Computed values

* CeSn3O8 (P2/c): r²SCAN unit-cell volume (Z = 2) 300.7 Å³
* La$_2$Ir$_3$PdAl$_4$ (P$\bar{4}$m2, No. 115): r²SCAN unit-cell volume (Z = 1) 190.1 Å³
* LaCuSb$_2$ (P4/nmm, No. 129): BEEF-vdW cell volume V 204.4 Å³, number of formula units Z 2
* alpha-potassium bifluoride: MACE-MPA-0+D3(BJ) (machine-learned potential) unit-cell volume 222.2 Å³, number of formula units Z 4
* ordered YMg$_{0.5}$Zn$_{1.5}$ (P$\bar{3}$m1, No. 164): r²SCAN cell volume 124.7 Å³, number of atoms in the cell 6, volume per atom 20.79 Å³
* Sn2O3 (R-3): r²SCAN+rVV10 conventional cell volume (hexagonal axes) 503.7 Å³, number of formula units Z 6
* oxygen (O) (C2/c, No. 15): r²SCAN+D3(BJ) (remark: doubtful: it relaxed to a cell whose proportions differ from the given one's by over 8%) volume of the unit cell (16 atoms) 217.2 Å³
* SrCaBiI (R3m, No. 160): HSE cell volume (hexagonal axes, Z = 3) 467.1 Å³
* LaNiSnH$_2$ (P6$_3$/mmc, No. 194): r²SCAN volume of the unit cell 148.0 Å³, number of formula units Z 2
* CaTl$_2$Br$_4$ (C2/m, No. 12): GGA-PBEsol unit cell volume (Z = 2) 465.4 Å³
* Ca$_3$Zn$_2$Ta$_2$SiO$_{12}$ (I4$_1$/acd, No. 142): r²SCAN cell volume V (160 atoms) 1949 Å³
* In2Al2GaN4As (Imm2): BEEF-vdW unit-cell volume (Z = 2) 296.6 Å³, volume per atom 14.83 Å³
* Zn$_5$S$_2$Se$_2$Te (R3m, No. 160): PET-OMat-S (machine-learned potential) unit cell volume (hexagonal axes) 700.8 Å³, number of formula units Z 3
* HfTiVN$_3$ (C2/c, No. 15): PET-OMat-S (machine-learned potential) conventional cell volume (Z = 4) 244.8 Å³, volume per atom 10.20 Å³
* W$_4$Ti (R$\bar{3}$m, No. 166): SCAN volume of the unit cell (hexagonal axes) 231.3 Å³, number of atoms in the cell 15
* NbIr$_7$ (Fm$\bar{3}$m, No. 225): GFN1-xTB (tight binding) unit-cell volume 481.3 Å³, number of atoms in the cell 32